First-principles data

r²SCAN+rVV10 run on orthorhombic barium bismuth oxide (Ba6Bi3O) [Cmc21], (221) face, outermost layer 2 Ba, subsurface Ba finished: work function = 2.06 eV
r²SCAN shifted to the HSE06 gap run on trigonal K2Pt(CN)6 [P-31m] finished: direct-transition absorption onset at α = 1 × 10⁴ cm⁻¹ = 7.42 eV, computed absorption onset energy minus bandgap = 0.13 eV, direct-transition absorption onset at α = 10 × 10⁴ cm⁻¹ = 7.64 eV, linear absorption coefficient (direct transitions, 589 nm) = 0.00 per μm, maximum theoretical PV efficiency for a 0.5-micrometer-thick absorber (direct absorption only) = 0.0 %
MEAM (force field) run on (001) tetragonal Cr-Co compound Cr2Co surface [I4/mmm], 11.1-Å-thick slab finished: surface formation energy = 2.10 J m⁻²
optPBE-vdW run on orthorhombic barium yttrium copper selenide (BaYCuSe3) [Cmcm] (remark: doubtful: it includes the strain energy of another functional's geometry) finished: formation energy = -1.67 eV atom⁻¹
r2SCAN run on tetragonal In-Bi compound InBi [P4/nmm], (110)-plane biaxial strain: +0.8% finished: energy relative to the unstrained structure = 0.571 meV atom⁻¹, average of the two in-plane principal stresses (tension taken as positive) = 0.350 GPa
r2SCAN run on trigonal Bi2O2S [P-3m1] finished: strongest infrared line wavenumber = 121 cm⁻¹, maximum IR mode intensity = 2792 km/mol, total intensity of the IR-active modes = 7140 km/mol, maximum polar LO phonon wavenumber = 491 cm⁻¹
PBEsol run on Be2Ge2PAs3 [C2] finished: formation energy = -0.18 eV atom⁻¹
r²SCAN+U run on rhombohedral yttrium iron oxide (YFeO3) [R-3c] finished: density = 5.65 g/cc, formation energy with respect to competing phases = 74 meV atom⁻¹; vs experimental value: YFeO3 (perovskite, Pnma): density 5.667 g/cm³ (from unit-cell volume)
optB86b-vdW run on trigonal titanium tungsten aluminum carbide (TiWAlC) [P-3m1] finished: formation energy = -0.42 eV atom⁻¹
r²SCAN+rVV10 run on rhombohedral strontium tin telluride (SrSnTe2) [R-3m], 300 K finished: phonon thermal conductivity (κ_ph) = 1.7 W/(m K), monoisotopic lattice thermal conductivity = 1.7 W/(m K), polycrystalline lattice thermal conductivity (100 nm grain size) = 1.4 W/(m K), phonon thermal diffusivity = 1.4 mm²/s, C_V/V = 1.17 MJ/(m³ K), specific-heat-weighted anharmonic phonon linewidth in percent of frequency = 4.7
r2SCAN run on monoclinic W-Mo compound WMo2 [C2/m] finished: W 5d contribution to N(E_F) in states per eV per W atom = 0.37, Mo 4d contribution to N(E_F) in states per eV per Mo atom = 0.45
r2SCAN run on orthorhombic niobium cobalt boride (NbCo2B2) [Cmc21], (010) face, 19.0-Å-thick slab finished: mean nearest-neighbour distance = 2.033 Å, separation of the film's two opposite outermost atomic planes = 17.41 Å, minimum distance between any two atoms = 1.770 Å